Calculated properties

## AgC4N3 [Ima2], chlorine replacing nitrogen (Cl_N) (site 2 of 2), 1 in 12
HISS results
theoretical largest Eg near the Fermi energy: 3.585 eV
theoretical E_LUMO − E_HOMO: 3.585 eV

## La3Ag4In4 [Immm]
r2SCAN results
number of electrons in occupied 5d states per La atom: 2.2
band center ε_5d − EF of occupied La states: -1.89 eV
number of electrons in occupied 4f states per La atom: 0.1
band center ε_4f − EF of occupied La states: -1.49 eV
number of electrons in occupied 4d states per Ag atom: 9.7
band center ε_4d − EF of occupied Ag states: -5.21 eV

## ordered W0.875Mo0.125Se2 [P-6m2], selenium-site vacancy (V_Se), site 6n at 0.5 0.5 0.37
DD-RSH-CAM results
(1-/0) CTL above the VBM: 1.00 eV
(1-/0) CTL below the CBM: 0.47 eV

## AuCu2S2 [I4/mmm], on the lattice of AuAg2S2
LDA results
density of states N(E) averaged over approximately EF ± 0.2 eV: 0.279 states/eV per atom

## P63/mmc MoS2(0001) on Pbam Bi2Al4O9(010)
r²SCAN+rVV10 results
ideal work of separation: 0.18 J/m^2
shortest distance across the interface: 3.46 Å
interfacial dipole shift: 0.06 eV

## Sr6Mg23 [Fm-3m]
r2SCAN results
remark: metallic, and in good metals electrons carry most of the heat
B/G: 1.54
longitudinal sound velocity: 5.06 km s⁻¹
transverse speed of sound: 2.98 km s⁻¹
vm: 3.31 km s⁻¹
characteristic Debye temperature Θ: 322 K
minimal lattice thermal conductivity (k_min): 0.66 W m-1 K-1

## LaMoO4Br [Pc]
r2SCAN results
b-axis hole effective mass: 0.60 m_e
hole mass parallel to the c-axis: 1.2 m_e

## ErCuSb2 [P4/nmm]
r2SCAN results
superconducting gap Δ neglecting 4f magnetic moments: 0.035 meV
superconducting penetration depth λL (4f moments omitted): 46 nm
SC coherence length (4f electrons treated as nonmagnetic): 3700 nm
phonon-enhanced Sommerfeld coefficient: 4.1 mJ/(K² mol of formula units)
spin-summed density of states at the Fermi energy: 0.30 per eV per atom
ωp: 5.2 eV

## Cu3Sn (100)/thorium mononitride (111) interface
r²SCAN+rVV10 results
ideal work of separation: 2.71 J/m^2
shortest distance across the interface: 2.91 Å
ΔΦ (Cu3Sn relative to ThN): 1.01 eV

## K2PdF6 [P-3m1], electrons
r²SCAN + spin-orbit coupling results
peak thermoelectric power factor per relaxation time at 300 K: 23 ×10¹⁰ W/(m K² s)
peak thermoelectric power factor per relaxation time at 600 K: 24 ×10¹⁰ W/(m K² s)
peak thermoelectric power factor per relaxation time at 900 K: 21 ×10¹⁰ W/(m K² s)

## ScHf2Pd3 [P4/mmm]
r2SCAN results
remark: metallic, and in good metals electrons carry most of the heat
B/G: 3.85
longitudinal sound velocity: 3.88 km s⁻¹
transverse speed of sound: 1.70 km s⁻¹
vm: 1.92 km s⁻¹
characteristic Debye temperature Θ: 218 K
minimal lattice thermal conductivity (k_min): 0.59 W m-1 K-1

## Sc2Ni2Be [C2/c]
r2SCAN results
spectral extent of optical hyperbolicity: 0.00 eV
mean ε2 over 800–2500 nm (interband only, no Drude term): 44

## Sr3Ag2Br8 [C2/m]
r²SCAN+rVV10 results
ΔE(VB1–VB2): 0.10 eV

## Sr3Ge2O7 [I4/mmm]
AMSET without the carriers' screening of phonons (r²SCAN's bands fitted to HSE06's, with spin-orbit coupling) results
μp at 600 K from AMSET: 1 cm² V⁻¹ s⁻¹
peak thermoelectric power factor (PF) for holes calculated with AMSET at 600 K: 3.8 μW/(cm K²)
thermoelectric power from AMSET for 10¹⁹ holes/cm³ at 600 K: 578 μV K⁻¹
maximum p-type thermoelectric figure of merit at 600 K (assumed κL): 0.21
AMSET hole mobility along the second-best axis at 600 K: 1 cm² V⁻¹ s⁻¹
intrinsic hole–polar-phonon scattering rate at 600 K: 544.8 per ps

## SrSn0.75Ge0.25O3/Sr0.5Pb0.5Sn0.75Ge0.25O3 on SrTiO3(001)
a dielectric-dependent hybrid + spin-orbit coupling results
valence band lineup (SrSn0.75Ge0.25O3 measured from Sr0.5Pb0.5Sn0.75Ge0.25O3): -1.16 eV
theoretical band gap of SrSn0.75Ge0.25O3: 4.17 eV
theoretical band gap of Sr0.5Pb0.5Sn0.75Ge0.25O3: 2.94 eV

## zircon-type LuPO4
r2SCAN results
valence-band hole effective mass within the ab plane: 2.6 m_e
hole mass parallel to the c-axis: 7.9 m_e

## ordered HfSe1.5S0.5 [Pmn21], at 600 K
r²SCAN+rVV10 results
median phonon group velocity (heat-carrying modes, minimum-κ direction): 1.2 km s⁻¹
median heat-carrier lifetime in the least thermally conductive direction: 32 ps

## MnNi4Ga3 [R-3m]
r2SCAN results
number of electrons in occupied 4p states per Ga atom: 2.6
band center ε_4p − EF of occupied Ga states: -4.45 eV

## AuZn5 [P4/mmm]
PBEsol results
density of states N(E) averaged over approximately EF ± 0.2 eV: 0.284 states/eV per atom
total energy with respect to the Cmmm structure: 48.71 meV atom⁻¹

## Cs2Rh2NiS4 [Fmmm], (110) surface plane, 5.1 Å film
HSE06 results
magnetic moment: 0.2 μB/atom

## wurtzite GaN, beryllium-magnesium pair (Be_i–Mg_Ga)
HSE06 results
remark: shallow levels aren't counted
only thermodynamically stable charge state: 1 e

## Ti4CrMoNi2 [P4/mmm]
r2SCAN results
cell volume per atom: 14 Å³ per atom

## AlCrSe3 [Cmc21]
HSE06 results
theoretical band gap of the monolayer: 1.42 eV

## Rb3Nb2AsSe11 [Cc]
r²SCAN+rVV10 results
enthalpy of formation: -0.9 eV per atom